r2SCAN+rVV10 predicts that ClF3 [Pnma] has a formation energy of -0.73 eV/atom.
r2SCAN shifted to the HSE06 gap gives SrCmAtO6 [P-31c] a refractive index at long wavelengths of 2.07, an electronic permittivity of 4.28, a refractive index at 589 nm of 2.35, a birefringence at long wavelengths of 0.254, a birefringence at 589 nm of 0.368 and an onset of direct absorption at 1 per μm of 2.11 eV.